Computed values

Crystal; Symmetry; Theory; L* value; CIE 1976 a* coordinate; Color parameter b*; CIE 1976 a,b chroma
GaMnTi; P63/mmc, no. 194; r²SCAN; 78; 0.00; 8; 8
ZnIr4Ta3; P4/mmm, no. 123; r²SCAN; 77; -1; -2; 2
In8Ba; I4/mmm, no. 139; r²SCAN; 92; 0.00; -1; 1
Au4Mg2CaSr; R-3m, no. 166; r²SCAN; 83; -2; 1; 3
SnIn8; I4/mmm, no. 139; r²SCAN; 95; 0.00; -1; 1
AlZn4Cu; Fmmm, no. 69; r²SCAN; 90; -1; 0.00; 1
Rh2Y6Ge; Immm, no. 71; r²SCAN; 77; -1; 2; 3
Fe4ZrHf; F-43m, no. 216; r²SCAN; 82; -2; 4; 4
ZrFeSr2O6; P4/mmm, no. 123; r2SCAN+U; 47; 2; -11; 12
Sc3Ni4Sn4; Immm; r²SCAN; 73; 3; -1; 3
GaIr3Ca2; R-3m, no. 166; r²SCAN; 84; -3; 2; 4
GaAl; I41/amd; r²SCAN; 97; 0.00; 0.00; 1